Simulation summary

HSEsol+SOC predicts that rhombohedral SrLa$_{2}$SnO$_{6}$ in #146 has a unit cell volume (hexagonal axes, 30 atoms) of 458.7 Å³.

PBEsol predicts that trigonal Ti$_{3}$Co$_{3}$Cu$_{4}$ in #156 has a unit cell volume of 123.5 Å³, a number of formula units Z of 1 and a volume per atom of 12.35 Å³.